We ran r²SCAN+rVV10 on a self-trapped hole (STH) in paralaurionite (Pb(OH)Cl) and found that its polaron binding energy is 0.28 eV, its Et − Ev is 1.07 eV, its lattice distortion energy is 0.79 eV and its migration barrier is 0.12 eV.
We ran r²SCAN on a self-localized electron in orthopyroxene MgGeO3 (remark: no self-trapped carrier was found) and found that its polaron binding energy is 0.00 eV.
We ran r²SCAN on a self-trapped hole (STH) in SrB2S4 (space group P2_1/c) and found that its polaron binding energy is 0.11 eV, its Et − Ev is 0.48 eV and its lattice distortion energy is 0.37 eV.
We ran r²SCAN on a self-trapped hole in α-CaAlF5 (space group C2/c) and found that its polaron binding energy is 1.73 eV, its Et − Ev is 4.28 eV and its lattice distortion energy is 2.55 eV.
We ran r²SCAN+rVV10 on a self-localized electron in C20H14N2O8 (space group P-1) (remark: the carrier may be free) and found that its polaron binding energy is 0.28 eV, its depth of the level below the bottom of the conduction band is 0.67 eV and its lattice distortion energy is 0.39 eV.
We ran r²SCAN on a self-localized electron in chalcopyrite CuAlS2 (remark: no self-trapped carrier was found) and found that its polaron binding energy is 0.00 eV.
When a self-trapped hole in Dy3CuGeSe7 (space group P63) is calculated with r²SCAN (remark: no self-trapped carrier was found), the polaron binding energy is 0.00 eV.
When a self-trapped hole in As2Se3 (space group Pnma) is calculated with r²SCAN+rVV10 (remark: The perfect crystal gains by a distortion that a defect or a carrier set off in another calculation, so it is probably unstable at 0 K, and these numbers are for the undistorted form; no self-trapped carrier was found), the polaron binding energy is 0.00 eV.
When a self-trapped hole (STH) in roterbärite (BiCuPdSe3) is calculated with r²SCAN (remark: no self-trapped carrier was found), the polaron binding energy is 0.00 eV.
When a self-localized electron in RhPSe (space group P2_13) is calculated with r²SCAN (remark: no self-trapped carrier was found), the polaron binding energy is 0.00 eV.
We ran r²SCAN on a self-trapped electron in HgBeSe2 (space group I-42d) (remark: no self-trapped carrier was found) and found that its polaron binding energy is 0.00 eV.
When a self-trapped hole (STH) in MoTe2 (space group P-6m2) is calculated with r²SCAN+rVV10 (remark: no self-trapped carrier was found), the polaron binding energy is 0.00 eV.
We ran r²SCAN on a self-trapped hole (STH) in Cs5BiMo4O16 (space group C2/c) and found that its polaron binding energy is 0.84 eV, its Et − Ev is 1.85 eV and its lattice distortion energy is 1.01 eV.
When a self-trapped hole (STH) in YCuOSe (space group P4/nmm) is calculated with r²SCAN (remark: no self-trapped carrier was found), the polaron binding energy is 0.00 eV.
We ran r²SCAN on a self-localized electron in MgPd2PtO6 (space group Cmmm) (remark: no self-trapped carrier was found) and found that its polaron binding energy is 0.00 eV.
When a self-trapped hole (STH) in β-V2O5 is calculated with r²SCAN+rVV10, the polaron binding energy is 0.32 eV, the Et − Ev is 0.96 eV and the lattice distortion energy is 0.64 eV.
We ran r²SCAN+rVV10 on a self-trapped electron in MgCdSn2As4 (space group I-4) (remark: no self-trapped carrier was found) and found that its polaron binding energy is 0.00 eV.
We ran r²SCAN+rVV10 on a self-trapped hole (STH) in Cd3Te2Se (space group Cc) (remark: no self-trapped carrier was found) and found that its polaron binding energy is 0.00 eV.
We ran r²SCAN+rVV10 on a self-trapped hole (STH) in CdAlAsSe (space group R3m) (remark: no self-trapped carrier was found) and found that its polaron binding energy is 0.00 eV.
When a self-localized electron in AlTaO4 (space group I4_1md) is calculated with r²SCAN, the polaron binding energy is 0.26 eV, the depth of the level below the bottom of the conduction band is 1.22 eV, the lattice distortion energy is 0.96 eV and the migration barrier is 0.17 eV.